Simulation summary

CsMgRuCl6 (cesium magnesium ruthenium chloride) (P312)
functional: r²SCAN+rVV10
V_zz(Cl): 14.0 ×10²¹ V/m²
EFG asymmetry parameter η at the Cl site: 0.62
Cl quadrupolar coupling constant C_Q (absolute value): 27.7 MHz
highest NQR transition frequency for Cl: 14.7 MHz

NbRh5 intermetallic (Cmmm)
functional: r2SCAN
V_zz(Nb): 2.45 ×10²¹ V/m²
EFG asymmetry parameter η at the Nb site: 0.37
Nb quadrupolar coupling constant C_Q (absolute value): 19.0 MHz
highest NQR transition frequency for Nb: 3.13 MHz